Simulation summary

With PBEsol, we obtain for the (100) surface of LaAg2Si2 (I4/mmm) (6.4 Å film) an E_vac − E_F of 4.00 eV.
Calculations on a (100)-cut slab of SnMgP (~9 Å thick, indexed on the ordered crystal's axes, outermost Mg replaced by In) with r2SCAN yield an E_vac − E_F of 4.38 eV.
Calculations on the (1 0 0) surface plane of Pt3NiSi4 (P2_1/m, monoclinic) (top layer 2 Si, then 4 Pt) with r2SCAN yield an E_vac − E_F of 5.04 eV.
With r2SCAN, we obtain for the (100) surface of Ni2NbAl (Fm-3m) (ending in 2 Ni over NbAl) an E_vac − E_F of 4.74 eV.
Calculations on the (0001) surface plane of CuSmSi (P6_3/mmc, hexagonal) (top layer Sm, then CuSi) with r2SCAN yield an E_vac − E_F of 3.33 eV.
With r2SCAN, we obtain for the (1 1 1) surface plane of CuThAs2 (P4/nmm, tetragonal) an E_vac − E_F of 3.92 eV.
Calculations on the (1 0 0) surface plane of CuPdSc2 (P4/mmm, tetragonal) (top layer PdCu, then 2 Sc) with r2SCAN yield an E_vac − E_F of 4.30 eV.
Calculations on the (0 0 1) surface plane of Al9Co2 (P2_1/c, monoclinic) (top layer Al, then 3 Al) with r2SCAN yield an E_vac − E_F of 4.10 eV.
With r2SCAN, we obtain for the (10-10) surface plane of Al3Ta5C (P6_3/mcm, hexagonal) (top layer Al, then Ta) an E_vac − E_F of 4.56 eV.
With r2SCAN, we obtain for the (1 0 0) surface plane of PdSi2 (Cmce, orthorhombic) (top layer a half-occupied layer of Si, then Pd) an E_vac − E_F of 4.90 eV.
With r2SCAN, we obtain for the (20-1) surface of ScZr5N4 (C2/m) (ending in Zr over Zr and 2 N) an E_vac − E_F of 3.39 eV.
Calculations on the (101) surface of layered perovskite Sr2MoO4 (I4/mmm) (ending in O over Sr) with r2SCAN yield an E_vac − E_F of 2.63 eV.
With r2SCAN, we obtain for the (1 0 0) surface plane of La3O3Se (C2/m, monoclinic) an E_vac − E_F of 2.27 eV.
Calculations on the (10-11) surface plane of C14 Be2Re (top layer ReBe, then Be) with r2SCAN yield an E_vac − E_F of 5.02 eV.
Calculations on the (0 0 1) surface plane of TiCuGe (I4/mmm, tetragonal) (13.0-Å-thick slab) with PBEsol yield an E_vac − E_F of 3.60 eV.
With r2SCAN, we obtain for the (1 1 4) surface plane of Al5Ni2Zr (I4/mmm, tetragonal) (top layer 2 Al, then Ni) an E_vac − E_F of 4.49 eV.